Crystal & Symmetry & Theory & Result \\
\hline
ScPd$_6$Ga$_2$ & C2/m & PET-OMat-S (machine-learned potential) & cell volume V 283.5 Å³; number of atoms in the cell 18 \\
FeNiTe2 & P-3m1 & PET-OMat-S (machine-learned potential) & cell volume V 71.10 Å³; number of atoms in the cell 4 \\
Ca$_2$YWO$_6$ & C2/m & r2SCAN+U & cell volume V 264.4 Å³; number of formula units Z 2 \\
Pt$_4$Ag$_2$SeS$_5$ & Cm & r2SCAN meta-GGA & unit cell volume 458.2 Å³; number of formula units Z 2 \\
Si$_2$CO$_6$ & C222 & GGA-PBE & unit cell volume 212.3 Å³; number of formula units Z 2; volume per atom 11.80 Å³ \\
LaAg$_5$In$_2$ & Pnma & r2SCAN meta-GGA & conventional cell volume (32 atoms) 701.8 Å³ \\
K2TlCl3 & Immm & GGA-PBEsol & volume of the unit cell (12 atoms) 370.5 Å³ \\
Ag2AtF·H2O & P21 & r2SCAN+rVV10 & unit-cell volume (14 atoms) 225.4 Å³ \\
LiY$_2$Pt & Fm$\bar{3}$m & r2SCAN meta-GGA & unit cell volume 348.2 Å³; number of atoms in the cell 16 \\
Sn$_2$GePb$_5$ & Imm2 & GGA-PBEsol & cell volume 1186 Å³; number of formula units Z 4 \\
Sr4Au2N & I4/mmm & SevenNet-0 (machine-learned potential) & unit cell volume (14 atoms) 420.7 Å³; volume per atom 30.05 Å³ \\
1:2 ordered perovskite Ba$_3$ZnTa$_2$O$_9$ & - & HSE06 hybrid DFT & cell volume V (15 atoms) 205.8 Å³ \\
Ni$_2$CuAl$_3$ & P4mm & GGA-PBEsol & cell volume V 74.35 Å³; number of formula units Z 1; volume per atom 12.39 Å³ \\
La$_2$Rh & P$\bar{3}$m1 & HSE06 hybrid DFT & unit cell volume (Z = 1) 104.6 Å³ \\
In2GaAlSe6 & Cm & PET-OMat-S+D3(BJ) (machine-learned potential) & cell volume V 530.0 Å³; number of formula units Z 2 \\
Zr$_6$Pd$_5$Cu & P$\bar{1}$ & r2SCAN meta-GGA & volume of the conventional unit cell 221.8 Å³; number of formula units Z 1 \\